rVV10 predicts that Al$_{3}$Cr$_{4}$Nb (P4/mmm, no. 123) has a cell volume V (Z = 1) of 115.0 Å³.

r2SCAN+rVV10 gives As$_{2}$K$_{3}$Pd$_{3}$ (R$\bar{3}$m, no. 166) a cell volume V (hexagonal axes) of 578.6 Å³ and a number of atoms in the cell of 24.

DFT (r2SCAN) gives CaNb$_{4}$O$_{11}$ (P6$_{3}$22, no. 182) a cell volume V of 413.4 Å³ and a number of formula units Z of 2.

DFT (PBEsol) gives Rb2FeF5 (P4/mmm) a cell volume V of 151.3 Å³ and a number of formula units Z of 1.

DFT (r2SCAN) gives Ca$_{2}$Ga$_{4}$O$_{18}$Si$_{5}$ (Cccm, no. 66) a cell volume V (116 atoms) of 1735 Å³.

DFT (r2SCAN) gives GeNdTi (P4/nmm, no. 129) a cell volume V (Z = 2) of 136.1 Å³ and a volume per atom of 22.69 Å³.

PBE+D3(BJ) gives alpha-O$_{2}$Pt (P$\bar{3}$m1, no. 164) a cell volume V (3 atoms) of 35.50 Å³.

PET-MAD-S 1.6+D3(BJ) (machine-learned potential) gives Al3As2Sb (Imm2) a cell volume V of 295.2 Å³ and a number of atoms in the cell of 12.